Calculated properties

| Crystal | Symmetry | System | Theory | Remark | E_ST [eV] |
|---|---|---|---|---|---|
| In4Se3 | Pnnm | hole trapped by its own lattice distortion | r2SCAN+rVV10 | no self-trapped carrier was found | 0.00 |